Compound & Method & W_sep [J m⁻²] & Minimum atom–atom distance between film and substrate [Å] & Contact potential across the interface [eV] \\
\hline
orthorhombic CaAg(111) deposited on cubic copper(110), coincidence cell 2 & r2SCAN+rVV10 & 2.22 & 2.53 & -1.40 \\